Calculated properties

When rhombohedral LaCuO3 (ε_biax = -1% in the (10-10) plane) is calculated with PBEsol+DMFT, the electronic heat capacity coefficient γ is 3.595 mJ/(mol K²). When Rh5Ir4Cu (space group P4/mmm) is calculated with r2SCAN, the energy above hull is 23 meV/atom, the cohesive energy is 5.96 eV/atom, the states at Fermi level is 1.05 per eV per atom, the unenhanced Sommerfeld coefficient is 24.7 mJ/(mol K²), the density is 16.3 g/cm³ and the formation energy with spin-orbit coupling is -0.011 eV/atom. We ran r2SCAN on Al7BN8 (space group Cm, monoclinic) and found that its isochoric heat capacity (50 K) is 6 J/(mol K), its isochoric heat capacity (100 K) is 42 J/(mol K), its isochoric heat capacity (200 K) is 147 J/(mol K), its isochoric heat capacity (298 K) is 232 J/(mol K), its isochoric heat capacity (600 K) is 342 J/(mol K) and its isochoric heat capacity (1000 K) is 376 J/(mol K). We ran r2SCAN on Tm2O2(CN2) (space group P-3m1, trigonal) and found that its isochoric heat capacity (50 K) is 21.0 J/(mol K), its isochoric heat capacity (100 K) is 56.7 J/(mol K), its isochoric heat capacity (200 K) is 102.2 J/(mol K), its isochoric heat capacity (298 K) is 125.3 J/(mol K), its isochoric heat capacity (600 K) is 153.3 J/(mol K) and its isochoric heat capacity (1000 K) is 164.5 J/(mol K). We ran r2SCAN on VRuAs (space group F-43m, cubic) and found that its lowest optical phonon at the zone centre (negative if imaginary) is 218.4 cm⁻¹, its mean linear thermal expansion coefficient at 300 K is 6.194 10⁻⁶/K, its mean Grüneisen parameter at 300 K is 1.555, its heat capacity at constant pressure at 300 K is 68.67 J/(mol K) and its entropy at 298.15 K is 80.73 J/(mol K). When HfFe4As2 (space group P42/mnm, tetragonal) is calculated with PBEsol+DMFT at 600 K with a fixed double counting, the magnetic ions' share of the states at the poorer edge of the gap by DMFT, taken as 0 if there is no gap or a wide band sets it is 0.00 % and the electronic heat capacity coefficient by DMFT is 111.3 mJ/(mol K²). We ran r2SCAN+rVV10 on BaPdZrSe3 (space group P21/m) and found that its energy above hull is 22 meV/atom, its cohesive energy is 5.08 eV/atom, its states at Fermi level is 0.06 per eV per atom, its unenhanced Sommerfeld coefficient is 0.78 mJ/(mol K²) and its density is 6.49 g/cm³. We ran r2SCAN+rVV10 on Zr2Te3 (space group P21/m, monoclinic) and found that its energy above hull is 4 meV/atom, its cohesive energy is 4.97 eV/atom, its states at Fermi level is 0.21 per eV per atom, its unenhanced Sommerfeld coefficient is 2.45 mJ/(mol K²), its density is 6.56 g/cm³ and its formation energy with spin-orbit coupling is -1.068 eV/atom. When VMo4 (space group R-3m) is calculated with r2SCAN, the energy above hull is 1 meV/atom, the cohesive energy is 5.53 eV/atom, the states at Fermi level is 0.49 per eV per atom, the unenhanced Sommerfeld coefficient is 5.75 mJ/(mol K²) and the density is 9.54 g/cm³. When MgZr2Co3 (space group P4/mmm) is calculated with r2SCAN, the energy above hull is 57 meV/atom, the cohesive energy is 4.72 eV/atom, the states at Fermi level is 0.38 per eV per atom, the unenhanced Sommerfeld coefficient is 5.40 mJ/(mol K²) and the density is 6.68 g/cm³. When Ba2SrMg (space group P4/mmm) is calculated with r2SCAN, the energy above hull is 26 meV/atom, the cohesive energy is 1.92 eV/atom, the states at Fermi level is 0.96 per eV per atom, the unenhanced Sommerfeld coefficient is 9.00 mJ/(mol K²) and the density is 3.05 g/cm³. When Mg5Cu2Ga5 (space group C2/m, monoclinic) is calculated with r2SCAN, the energy above hull is 62 meV/atom, the cohesive energy is 2.68 eV/atom, the states at Fermi level is 0.30 per eV per atom, the unenhanced Sommerfeld coefficient is 8.4 mJ/(mol K²) and the density is 4.70 g/cm³. We ran r2SCAN on Y2Ni4Al3 (space group Cmce, orthorhombic) and found that its energy above hull is 51 meV/atom, its cohesive energy is 4.74 eV/atom, its states at Fermi level is 0.56 per eV per atom, its unenhanced Sommerfeld coefficient is 11.79 mJ/(mol K²) and its density is 5.81 g/cm³. We ran r2SCAN on Mn2CoSnC (space group C2/m) and found that its energy above hull is 155 meV/atom, its cohesive energy is 4.39 eV/atom, its states at Fermi level is 0.45 per eV per atom, its unenhanced Sommerfeld coefficient is 5.35 mJ/(mol K²), its density is 7.74 g/cm³ and its formation energy with spin-orbit coupling is 0.019 eV/atom. When RuPt2Al4 (space group R-3m, rhombohedral) (-2% uniaxial deformation along [0001]) is calculated with PBEsol+DMFT, the electronic heat capacity coefficient γ is 4.753 mJ/(mol K²). We ran r2SCAN+U+rVV10 on MnPO3F·2H2O (space group P-1, triclinic) and found that its vibrational entropy (50 K) is 13 J/(mol K), its vibrational entropy (100 K) is 49 J/(mol K), its vibrational entropy (200 K) is 122 J/(mol K), its vibrational entropy (298 K) is 185 J/(mol K), its vibrational entropy (600 K) is 326 J/(mol K) and its vibrational entropy (1000 K) is 449 J/(mol K). We ran PET-OMAD-S (machine-learned potential) on half-Heusler TiRhSb and found that its mean linear thermal expansion coefficient at 300 K is 8.773 10⁻⁶/K, its mean Grüneisen parameter at 300 K is 1.762, its heat capacity at constant pressure at 300 K is 70.89 J/(mol K) and its entropy at 298.15 K is 93.69 J/(mol K). We ran r2SCAN+U on KTi3F9 (space group C2, monoclinic) and found that its energy above hull is 41 meV/atom, its states at Fermi level is 0.24 per eV per atom, its unenhanced Sommerfeld coefficient is 7.3 mJ/(mol K²) and its density is 2.91 g/cm³. When L12 Ni3Co (space group Pm-3m) (+2.4% biaxial strain in the (001) plane) is calculated with PBEsol+DMFT, the electronic heat capacity coefficient γ is 112.04 mJ/(mol K²). We ran PBEsol+DMFT on TaVN2 (space group Pmn21, orthorhombic) and found that its electronic heat capacity coefficient γ is 5.888 mJ/(mol K²). We ran r2SCAN on Sc7S (space group Cmcm, orthorhombic) and found that its energy above hull is 58 meV/atom, its cohesive energy is 4.37 eV/atom, its states at Fermi level is 0.75 per eV per atom, its unenhanced Sommerfeld coefficient is 14.08 mJ/(mol K²) and its density is 3.20 g/cm³. When Ti4Fe3Cu (space group P4/mmm, tetragonal) is calculated with r2SCAN, the energy above hull is 25 meV/atom, the cohesive energy is 4.76 eV/atom, the states at Fermi level is 0.71 per eV per atom, the unenhanced Sommerfeld coefficient is 13.36 mJ/(mol K²) and the density is 6.49 g/cm³. We ran r2SCAN on Ca2Pd3GaSi4 (space group P-4m2) and found that its energy above hull is 29 meV/atom, its cohesive energy is 4.47 eV/atom, its states at Fermi level is 0.35 per eV per atom, its unenhanced Sommerfeld coefficient is 8.2 mJ/(mol K²) and its density is 5.51 g/cm³. When Ni3P2 (space group P-4m2, tetragonal) (+3% uniaxial deformation along [100]) is calculated with PBEsol+DMFT, the electronic heat capacity coefficient γ is 9.800 mJ/(mol K²).